Simulation summary

Crystal, Space group, Theory, Remark, Net magnetic moment [μB/atom]
Na3LiC2N4, R-3, r2SCAN meta-GGA, -, 0.00
PbMnSb2O8, Cmmm, r²SCAN+rVV10, -, 0.29
Ca5FePb3, P63/mcm, r2SCAN meta-GGA, -, 0.00
In9Co2, P21/c, r2SCAN meta-GGA, -, 0.00
wolframite-type MnMoO4, P2/c, PBE0, in its own antiferromagnetic order, 0.00
CuLi3O3, P42/mnm, r²SCAN+rVV10, -, 0.00
In2Y4O, P21/m, r2SCAN meta-GGA, -, 0.04
Co2As2TeSe, P21, r²SCAN+rVV10, -, 0.00
Nb4Ta4Mn4MgO24, P1, r²SCAN+U, -, 0.00
MnCsGe2Br8, P-1, r²SCAN+U+rVV10, -, 0.33
Ni3CoScAs4, Pm, r²SCAN+rVV10, the magnetic order is undecided, 0.04
LuMoO4, I41/a, r2SCAN meta-GGA, -, 0.00
Sr2NiGe3, P6/mmm, r2SCAN meta-GGA, -, 0.00
MoLiO3, Cc, r²SCAN+U, the magnetic order is undecided, 0.00
CrFr2Br4, I4/mmm, r²SCAN+U+rVV10, -, 0.57
NiCuCa2N2, P42/mnm, r2SCAN meta-GGA, -, 0.17
Rh3ScO6, R3, r2SCAN meta-GGA, -, 0.00
Ba2CaB2O6, R-3m, r2SCAN meta-GGA, -, 0.00
Pu2H2IBr3, P3m1, r²SCAN+rVV10, -, 0.00
Co4Zr3Mg, C2/m, DFT (PBEsol), -, 0.24
AlYCaGeO6, P21, r2SCAN meta-GGA, -, 0.00
Ti2Zr3Ge3, P63/mcm, r2SCAN meta-GGA, -, 0.00
NbHfS, P4/nmm, MS2, -, 0.00
Ca2HfWO6, P21/c, r²SCAN+U, -, 0.00
PdNi2Sc4, R-3m, r2SCAN meta-GGA, -, 0.03
tugarinovite (molybdenum dioxide), -, HSEsol, in its own antiferromagnetic order, 0.00
RuBe2, P63/mmc, r2SCAN meta-GGA, -, 0.11
PtCu2Ba2O6, R-3m, r2SCAN meta-GGA, -, 0.00
UHg3Rb2Br6, C2/m, r²SCAN+rVV10, -, 0.17
SnNiMgO4, Imma, r²SCAN+U, -, 0.00
C14 YOs2, P63/mmc, HSEsol, -, 0.10
Bi3Pd3Y, Cm, r²SCAN+rVV10, -, 0.00